First-principles data

Crystal, Symmetry, Method, Result
In3AlP4, Amm2, DFT-LDA, unit-cell volume (16 atoms) 377.2 Å³
InB3P4, Cm, r²SCAN, unit-cell volume 298.5 Å³; number of formula units Z 2
K2GeI6, I4/m, MS-B86bl, unit-cell volume 815.8 Å³; number of atoms in the cell 18; volume per atom 45.32 Å³
cadmium diarsenide (CdAs2), Pna21, GGA-PBE, unit-cell volume (12 atoms) 342.6 Å³
Sb2InGaS6, R3, WC, unit-cell volume (hexagonal axes) 695.6 Å³; number of formula units Z 3; volume per atom 23.19 Å³
KFeCl4, F-43m, r2SCAN+rVV10, unit-cell volume 1761 Å³; number of formula units Z 4
Ba2LaSbO6, R-3, r²SCAN, "unit-cell volume (hexagonal axes, 30 atoms) 484.8 Å³"
LuNi5, P6/mmm, BEEF-vdW, unit-cell volume 81.42 Å³; number of formula units Z 1
Zn2P2Se6, R-3, r²SCAN, "unit-cell volume (hexagonal axes, 30 atoms) 719.7 Å³"
IrAg7, Fm-3m, HSE, unit-cell volume (Z = 4) 543.8 Å³
Al3N2P, I-4m2, GGA-PBEsol, unit-cell volume (12 atoms) 158.1 Å³
Pt9Al2Ga, P-3m1, HSE, unit-cell volume (12 atoms) 176.0 Å³; volume per atom 14.67 Å³
CoNiSi, P63/mmc, revPBE, unit-cell volume (Z = 2) 65.88 Å³
La3CuZrS7, P63, GGA-PBEsol, unit-cell volume 549.4 Å³; number of formula units Z 2
Cu3ZnO4, C222, r²SCAN, unit-cell volume 353.0 Å³; number of atoms in the cell 32; volume per atom 11.03 Å³
SrPtZn, P-6m2, mBEEF, unit-cell volume (Z = 1) 72.32 Å³
Ba2TiPbO6, P4mm, r²SCAN, unit-cell volume 144.3 Å³; number of atoms in the cell 10; volume per atom 14.43 Å³
Pt, Fm-3m, GGA-PBEsol, unit-cell volume (4 atoms) 60.00 Å³
Pt3Te3SeS2, R3, PET-OMat-S (machine-learned potential), unit-cell volume (hexagonal axes) 609.4 Å³; number of formula units Z 3
magnesium molybdate (MgMoO4), C2/c, HSE, unit-cell volume 276.1 Å³; number of atoms in the cell 24
Sc2FeIr5B2, P4/mbm, GGA-PBE, unit-cell volume 269.4 Å³; number of formula units Z 2
Ca3Y, Cmmm, r²SCAN, unit-cell volume (8 atoms) 318.3 Å³; volume per atom 39.79 Å³
Pb3Si, P-4m2, GGA-PBEsol, unit-cell volume 140.4 Å³; number of formula units Z 1; volume per atom 35.10 Å³
Cd5MnPt6, Immm, HSE, unit-cell volume (24 atoms) 402.8 Å³; volume per atom 16.78 Å³
Ti3NiO, Cmcm, r²SCAN, unit-cell volume 252.0 Å³; number of atoms in the cell 20; volume per atom 12.60 Å³
SrZn2O3, Immm, MACE-MPA-0 (machine-learned potential), unit-cell volume 154.3 Å³; number of formula units Z 2; volume per atom 12.86 Å³
Ti8Mo2CuNi, I4/mmm, EAM (force field), unit-cell volume (Z = 2) 388.5 Å³; volume per atom 16.19 Å³
Ti12NiAl6Si17, Amm2, GGA-PBEsol, unit-cell volume (Z = 2) 1025 Å³
Ta5WN6, P-6, GGA-PBEsol, unit-cell volume 133.5 Å³; number of atoms in the cell 12
PdGeTe4, P2/m, rev-vdW-DF2, unit-cell volume (6 atoms) 160.2 Å³; volume per atom 26.70 Å³
InGaNSb, Pmm2, GGA-PBE, unit-cell volume (Z = 1) 86.93 Å³; volume per atom 21.73 Å³
KNbSiO5, P41, DFT-LDA, unit-cell volume 466.2 Å³; number of atoms in the cell 32; volume per atom 14.57 Å³